DFT results

compound & symmetry & method & result \\
\hline
Sr5Zn3 & P4/mmm & DFT-r2SCAN & E$_{hull}$ 12 meV atom⁻¹; atomisation energy per atom 1.81 eV atom⁻¹; D$_{calc}$ 3.72 g/cm³ \\
GdAgS$_2$ & P4$_1$2$_1$2 & DFT-r2SCAN & E$_{hull}$ 0.0 meV atom⁻¹; atomisation energy per atom 4.73 eV atom⁻¹; D$_{calc}$ 5.86 g/cm³ \\
Cs$_2$BiGaBr$_6$ & I4/m & r2SCAN+rVV10 & E$_{hull}$ 81 meV atom⁻¹; atomisation energy per atom 2.91 eV atom⁻¹; D$_{calc}$ 4.58 g/cm³; formation enthalpy with spin-orbit coupling -1.281 eV atom⁻¹ \\
Ni$_3$OF$_5$ & Pmn2$_1$ & r2SCAN+U & E$_{hull}$ 67 meV atom⁻¹; D$_{calc}$ 4.80 g/cm³ \\
K3Tl2Br5 & C2/m & r2SCAN+rVV10 & E$_{hull}$ 72 meV atom⁻¹; atomisation energy per atom 2.99 eV atom⁻¹; D$_{calc}$ 4.31 g/cm³; formation enthalpy with spin-orbit coupling -1.460 eV atom⁻¹ \\
ScIn(AsO$_4$)$_2$ & I$\bar{4}$m2 & DFT-r2SCAN & E$_{hull}$ 15 meV atom⁻¹; atomisation energy per atom 4.93 eV atom⁻¹; D$_{calc}$ 5.13 g/cm³ \\
Ti$_9$SnO$_{20}$ & C2/m & DFT-r2SCAN & E$_{hull}$ 23 meV atom⁻¹; atomisation energy per atom 6.57 eV atom⁻¹; D$_{calc}$ 4.54 g/cm³; formation enthalpy with spin-orbit coupling -3.157 eV atom⁻¹ \\
MgCo$_2$S$_4$ & Fd$\bar{3}$m & DFT-r2SCAN & E$_{hull}$ 71 meV atom⁻¹; atomisation energy per atom 4.06 eV atom⁻¹; D$_{calc}$ 3.87 g/cm³ \\
LiCoGaF6 & P42nm & r2SCAN+U & E$_{hull}$ 0.0 meV atom⁻¹; D$_{calc}$ 4.27 g/cm³ \\
C$_6$H$_8$NO$_3$P & P2$_1$ & r2SCAN+rVV10 & E$_{hull}$ 132 meV atom⁻¹; atomisation energy per atom 4.87 eV atom⁻¹; D$_{calc}$ 1.61 g/cm³ \\
BaLa2H8 & Immm & DFT-r2SCAN & E$_{hull}$ 7 meV atom⁻¹; atomisation energy per atom 3.26 eV atom⁻¹; D$_{calc}$ 4.89 g/cm³ \\
K$_2$TlPu$_3$O$_{12}$ & R$\bar{3}$m & DFT-r2SCAN & E$_{hull}$ 88 meV atom⁻¹; atomisation energy per atom 4.88 eV atom⁻¹; D$_{calc}$ 6.42 g/cm³; formation enthalpy with spin-orbit coupling -2.311 eV atom⁻¹ \\
Gd3MnGaS7 & P63 & DFT-r2SCAN & E$_{hull}$ 1 meV atom⁻¹; atomisation energy per atom 5.08 eV atom⁻¹; D$_{calc}$ 5.36 g/cm³ \\
NbSbF$_{10}$ & P$\bar{1}$ & r2SCAN+rVV10 & E$_{hull}$ 0.0 meV atom⁻¹; atomisation energy per atom 4.44 eV atom⁻¹; D$_{calc}$ 3.95 g/cm³; formation enthalpy with spin-orbit coupling -2.902 eV atom⁻¹ \\
Ti$_3$SnO$_8$ & P2 & DFT-r2SCAN & E$_{hull}$ 23 meV atom⁻¹; atomisation energy per atom 6.28 eV atom⁻¹; D$_{calc}$ 5.07 g/cm³; formation enthalpy with spin-orbit coupling -2.937 eV atom⁻¹ \\
BaLaAlO$_4$ & P2$_1$2$_1$2$_1$ & DFT-r2SCAN & E$_{hull}$ 0.0 meV atom⁻¹; atomisation energy per atom 6.40 eV atom⁻¹; D$_{calc}$ 5.83 g/cm³ \\